Compound & Symmetry & Method & Remark & Result \\
\hline
MgGeZnO3 & P3m1, #156 & DFT-PBEsol & - & unit-cell volume 78.59 Å³; number of atoms in the cell 6 \\
YNiSi & P-6m2 & DFT-PBEsol & - & unit-cell volume 51.84 Å³; number of formula units Z 1; volume per atom 17.28 Å³ \\
K2CdSnS4 & I-42m, #121 & DFT (LDA) & - & unit-cell volume (Z = 2) 376.5 Å³ \\
BaBeGeO4 & I-4, #82 & DFT-r2SCAN & - & unit-cell volume 204.3 Å³; number of formula units Z 2; volume per atom 14.59 Å³ \\
LiGeAs & R-3m, #166 & BEEF-vdW & - & unit-cell volume (hexagonal axes) 361.2 Å³; number of atoms in the cell 18; volume per atom 20.07 Å³ \\
ordered Cd0.25Zn0.75Te & P-43m, #215 & r²SCAN+rVV10 & - & unit-cell volume 237.4 Å³; number of atoms in the cell 8 \\
LiPdH2 & P4/mmm, #123 & DFT-r2SCAN & - & unit-cell volume 35.40 Å³; number of atoms in the cell 4 \\
InSbSe & P21/m, #11 & r²SCAN+rVV10 & - & unit-cell volume (Z = 2) 175.4 Å³ \\
MnFeCo2Ni4 & Pmm2, #25 & MEAM (force field) & - & unit-cell volume 90.19 Å³; number of atoms in the cell 8 \\
Zr4Ni5Ag3Sn4 & P-43m & PET-OMat-S (machine-learned potential) & - & unit-cell volume (16 atoms) 275.9 Å³ \\
Ti2Ni4CdGa & P4/mmm, #123 & HSEsol & - & unit-cell volume (Z = 1) 102.5 Å³ \\
iron(II) telluride & P63/mmc, #194 & WC & - & unit-cell volume (4 atoms) 75.05 Å³; volume per atom 18.76 Å³ \\
GaAl3PNAs2 & Cm & rSCAN & - & unit-cell volume 295.8 Å³; number of formula units Z 2 \\
Ga4AlSb5 & Cm, #8 & DFT (LDA) & - & unit-cell volume 558.2 Å³; number of formula units Z 2 \\
Au2Na & Fd-3m, #227 & MACE-MPA-0 (machine-learned potential) & - & unit-cell volume (Z = 8) 507.3 Å³; volume per atom 21.14 Å³ \\
Sr3NiFe2O6 & P4/mmm, #123 & SevenNet-l3i5 (machine-learned potential) & - & unit-cell volume 171.3 Å³; number of atoms in the cell 12 \\
LiAg2Sc3O6 & C2/m, #12 & DFT-PBEsol & - & unit-cell volume 318.5 Å³; number of atoms in the cell 24 \\
Zr3HfO8 & P-4m2, #115 & SevenNet-l3i5 (machine-learned potential) & - & unit-cell volume 139.6 Å³; number of formula units Z 1 \\
RuPd3Ir2Si3 & Amm2, #38 & DFT-PBEsol & - & unit-cell volume (Z = 2) 249.7 Å³; volume per atom 13.87 Å³ \\
wurtzite BeTe & P63mc & DFT-PBE & - & unit-cell volume 91.03 Å³; number of formula units Z 2 \\
BaAgCu2F8 & I-4, #82 & r²SCAN+U & - & unit-cell volume (24 atoms) 321.6 Å³ \\
V5Mo3 & P4/mmm & DFT-r2SCAN & - & unit-cell volume (Z = 1) 112.2 Å³ \\
V2PdPtGe2 & Pmc21, #26 & MACE-MPA-0 (machine-learned potential) & not the ground state & unit-cell volume (12 atoms) 178.2 Å³ \\
tantalum ditelluride & C2/c, #15 & r²SCAN+D4 & - & unit-cell volume (Z = 52) 4543 Å³ \\
FeRuO4 & Imm2, #44 & DFT-r2SCAN & doubtful: the cell isn't fully relaxed & unit-cell volume (Z = 4) 239.2 Å³; volume per atom 9.967 Å³ \\
osmium & P63/mmc, #194 & DFT-PBEsol & - & unit-cell volume (2 atoms) 27.82 Å³; volume per atom 13.91 Å³ \\
Cs2RbIrH6 & Fm-3m & r²SCAN+D3(BJ)-ATM & - & unit-cell volume (Z = 4) 701.6 Å³; volume per atom 17.54 Å³ \\
ordered PtGe0.5Si0.5 & Pmc21, #26 & PET-OMat-S (machine-learned potential) & - & unit-cell volume (8 atoms) 128.7 Å³ \\
ordered Zr0.5Ti0.5O2 & P-4m2, #115 & rigid-ion Morse (force field) & - & unit-cell volume 67.71 Å³; number of atoms in the cell 6 \\
Zr30Ag5In12Ga & I422, #97 & DFT-PBEsol & - & unit-cell volume (96 atoms) 2042 Å³; volume per atom 21.27 Å³ \\
Co11Si5 & Pm-3m, #221 & DFT-PBEsol & - & unit-cell volume 166.4 Å³; number of atoms in the cell 16 \\
tantalum nickel sulfide & Cmcm, #63 & BLYP & it relaxed far from the starting structure & unit-cell volume (32 atoms) 1354 Å³ \\